derived from HSE06, and from the study of self-trapping (r²SCAN, with the carrier's self-interaction removed), with any spin-orbit correction run on Y₂TeO₆ (P2₁2₁2₁) finished: calculated band gap, with any spin-orbit shift, less the depth of the self-trapped electron's level = 2.97 eV